Computed values

We ran r2SCAN+rVV10 with HSE06 band edges on S at the Se position in TlSbP2Se6 [P21, No. 4] (Wyckoff 2a (0.34, 0.41, 0.99), at the chemical potential limit that most favors the defect) (remark: further charges may be stable) and found that its defect formation energy at the valence band maximum (q = 0) is -0.04 eV.
We ran r2SCAN+rVV10 on Hg2InCl [Cmcm] and found that its bulk resistivity times mean free path along the axis where the product is largest is 308 ×10⁻¹⁶ Ω m².
When ordered Hf0.5Zr0.5N [R-3m, No. 166] is calculated with r2SCAN, from the Fermi surface, the directionally averaged Drude plasma energy is 7.85 eV.
We ran DFT (r2SCAN) on Sr6Zn5In [Cmmm, No. 65] and found that its Zn 3d orbital occupancy per atom is 10, its Zn 3d-band center vs. EF (occupied states) is -7.19 eV, its In 5s orbital occupancy per atom is 1.7, its In 5s-band center vs. EF (occupied states) is -5.08 eV, its In 5p orbital occupancy per atom is 3.4 and its In 5p-band center vs. EF (occupied states) is -1.01 eV.